Simulation summary

Q: What does GGA-PBE give for Pd8Pt (I4/mmm)?
A: The net moment is 0.00 μB/formula unit.

Task: estimate the GGA-PBE result for FeHf2NbO8 (Cmm2, orthorhombic) (remark: another spin order may be lower).
Answer: total spin moment 5.00 μB/formula unit

Task: estimate the r²SCAN result for Bi3Ge6MoO18 (P3, trigonal) (remark: the magnetic order is undecided).
Answer: net magnetic moment 3.00 μB/formula unit

Task: estimate the AM05 result for Cr4GeC2As (P-6m2, hexagonal).
Answer: magnetic moment 4.72 μB/formula unit

Task: estimate the r²SCAN+rVV10 result for Ba4LaSbTe4 (R3m, rhombohedral).
Answer: net moment 0.00 μB per formula unit

Task: estimate the GGA-PBEsol result for Be2MnCo (Fm-3m).
Answer: net moment 3.00 μB per formula unit

Task: estimate the r²SCAN+rVV10 result for Ti3Fe4SiTe2 (P3m1, trigonal).
Answer: magnetic moment 0.00 μB per formula unit

Task: estimate the r²SCAN result for MgNi3Si2O8 (P-3m1, trigonal).
Answer: magnetic moment 0.00 μB/formula unit

Task: estimate the r²SCAN+U result for Li3CoMoO5 (P-1, triclinic) (remark: the magnetic order is undecided).
Answer: total spin moment 0.00 μB/formula unit

Task: estimate the r²SCAN result for NaCd14In (Amm2, orthorhombic).
Answer: magnetic moment 0.00 μB per formula unit

Task: estimate the r²SCAN+U result for Co2RuO4 (Imma, orthorhombic).
Answer: net magnetic moment 0.00 μB/formula unit

Task: estimate the r²SCAN result for NiPd5Te (P4/mmm, tetragonal).
Answer: net moment 0.00 μB/formula unit

Task: estimate the vdW-DF2 result for HfNi7 (P-6m2, hexagonal) (remark: another spin order may be lower).
Answer: magnetic moment 0.99 μB/formula unit

Task: estimate the r²SCAN result for ZnBe4O5 (P21).
Answer: total spin moment per formula unit 0.00 μB

Q: What does GGA-PBEsol give for Rh3Ge2 (P-3m1, trigonal)?
A: The magnetic moment per formula unit is 0.00 μB.

Q: What does v2-sregTM give for FrVTe2 (C2/c)?
A: The net moment is 2.00 μB per formula unit.

Task: estimate the vdW-DF-cx result for NdFeO3 (Pnma) (remark: in its own antiferromagnetic order; 4f moments left out).
Answer: net magnetic moment 0.00 μB/formula unit

Q: What does r²SCAN give for TiHg (P4/mmm) (remark: doubtful; other calculations of this phase find no net moment)?
A: The magnetic moment per formula unit is 1.13 μB.

Task: estimate the r²SCAN result for Ni8RhIr2 (C2/m).
Answer: total spin moment 8.61 μB/formula unit

Task: estimate the r²SCAN result for Co7Cu (Fm-3m, cubic) (remark: another spin order may be lower).
Answer: total magnetic moment 12.85 μB per formula unit

Task: estimate the optB86b-vdW result for LaCuO2 (R-3m).
Answer: net moment 0.00 μB per formula unit

Task: estimate the r²SCAN result for Fe2NiSn3 (Cmmm, orthorhombic) (remark: other calculations of this phase find no net moment).
Answer: total magnetic moment 4.82 μB/formula unit

Task: estimate the r²SCAN+rVV10 result for Ac2HfSe4S (Pbam, orthorhombic).
Answer: magnetic moment 0.00 μB/formula unit

Q: What does r²SCAN give for Ce2MnN3 (Immm, orthorhombic)?
A: The magnetic moment is 0.00 μB per formula unit.